MoS2/ZrNBr heterobilayer
functional: r²SCAN+rVV10
binding energy between the layers: 15.43 meV/Å^2
interlayer distance d: 3.44 Å
interface dipole: 0.082 eV

MgCl2/WTeSe heterobilayer
functional: r²SCAN+rVV10
binding energy between the layers: 11.9 meV/Å^2
interlayer distance d: 3.47 Å
interface dipole: -0.114 eV

ZrSe3 on WS2
functional: r²SCAN+rVV10
binding energy between the layers: 17.1 meV/Å^2
interlayer distance d: 3.47 Å
interface dipole: -0.0726 eV

HfNI/BiITe heterobilayer
functional: r²SCAN+rVV10
binding energy between the layers: 13.0 meV/Å^2
interlayer distance d: 3.79 Å
interface dipole: -0.0704 eV

HfSeS on WSe2
functional: r²SCAN+rVV10
binding energy between the layers: 15.50 meV/Å^2
interlayer distance d: 3.444 Å
interface dipole: 0.044 eV

In2Se3-oct/PtO2 heterobilayer
functional: r²SCAN+rVV10
binding energy between the layers: 14.56 meV/Å^2
interlayer distance d: 3.001 Å
interface dipole: -0.144 eV

InOBr on MoSi2N4
functional: r²SCAN+rVV10
binding energy between the layers: 13.8 meV/Å^2
interlayer distance d: 3.37 Å
interface dipole: 0.0435 eV

GaSe/SnS2 heterobilayer
functional: r²SCAN+rVV10
binding energy between the layers: 12.15 meV/Å^2
interlayer distance d: 3.519 Å
interface dipole: -0.04 eV